[r2SCAN+rVV10] silver indium telluride (110)/silver iodide (110): ideal work of separation = 0.53 J m⁻², smallest atom-to-atom distance between the two slabs = 2.70 Å, interfacial dipole = -0.33 eV
[r2SCAN+rVV10] Fm-3m Cu(111) on Cmcm VB(010): work of separation W_sep = 3.82 J m⁻², shortest nearest-neighbour distance across the interface = 2.37 Å
[r2SCAN+rVV10] VFeSb(110)/strontium orthotitanate (001): work of separation W_sep = 1.38 J m⁻², shortest nearest-neighbour distance across the interface = 1.74 Å, interfacial dipole = 3.48 eV
[r2SCAN+rVV10] aluminum arsenide (110)/Cu2SiSe3(010), coincidence cell 2: work of separation W_sep = 0.658 J m⁻², shortest nearest-neighbour distance across the interface = 2.29 Å, interfacial dipole = -0.285 eV